DFT results

formula & space group & system & functional & remark & quantum efficiency at 213 nm [%] & bandwidth-efficiency product [GHz] \\
\hline
HfMgO$_3$ & R$\bar{3}$ & wavelength: 213, thickness: 1200, diameter: 40, bias: 3, gap: HSE06, bands: semilocal, hole mobility: 2 & a photodiode's simulation (drift-diffusion from r2SCAN and HSE06, with an input set by hand) & with an input set by hand & 0.00 & 0.00 \\